Calculated properties

According to r2SCANh, RbTl<sub>2</sub>NbSe<sub>4</sub> (space group I-42m) has a cell volume V (16 atoms) of 526.4 Å³. According to r²SCAN, HfZrAs (space group Pnma) has a cell volume V of 234.4 Å³ and a number of atoms in the cell of 12. At the r²SCAN level, CaMgAl<sub>3</sub> (space group I-4m2) shows a cell volume V of 222.5 Å³, a number of atoms in the cell of 10 and a volume per atom of 22.25 Å³. According to r2SCAN+rVV10, Sc2OsSn (space group Fm-3m) has a cell volume V (Z = 4) of 298.7 Å³. At the PBEsol level, TaWMo (space group P3m1) shows a cell volume V (3 atoms) of 48.31 Å³. According to r²SCAN, CuRh2O4 (space group I41/amd) has a cell volume V of 304.6 Å³ and a number of atoms in the cell of 28. At the SevenNet-0 (machine-learned potential) level, InGaAlAs3 (space group P3m1) shows a cell volume V (6 atoms) of 153.4 Å³. At the MACE-MPA-0 (machine-learned potential) level, Fe<sub>9</sub>SnSi<sub>2</sub> (space group Immm) shows a cell volume V of 288.6 Å³ and a number of formula units Z of 2. At the PBEsol level, Pb5Mg2Se2Te5 (space group R3m) shows a cell volume V (hexagonal axes, 42 atoms) of 1249 Å³. According to PBEsol, ZnSiP<sub>2</sub> (space group Pna2<sub>1</sub>) has a cell volume V of 299.9 Å³, a number of formula units Z of 4 and a volume per atom of 18.75 Å³. According to LDA, Cr<sub>2</sub>AlC MAX phase (space group P6<sub>3</sub>/mmc) has a cell volume V (Z = 2) of 84.08 Å³. At the PBEsol level, LaNi<sub>2</sub>ZnAl<sub>4</sub> (space group Immm) shows a cell volume V of 265.0 Å³ and a number of formula units Z of 2. At the EAM (force field) level, CoNi2Fe (space group I-4m2) shows a cell volume V (8 atoms) of 89.13 Å³. At the r2SCAN+rVV10 level, CoNb4Te4 (space group Pbam) shows a cell volume V of 935.3 Å³ and a number of atoms in the cell of 36. According to r²SCAN, Tl<sub>6</sub>SeI<sub>4</sub> (space group P4/mnc) has a cell volume V (22 atoms) of 858.7 Å³. At the r²SCAN level, MnCoB2 (space group P21/m) shows a cell volume V of 64.16 Å³ and a number of formula units Z of 2.